- BaFeSi₄O₁₀ in #130: DFT-PBEsol (remark: in its own antiferromagnetic order) total magnetic moment 0.00 μB per formula unit
- Gd₃Mg₅Ag in #189: DFT-PBE total magnetic moment 23.3 μB per formula unit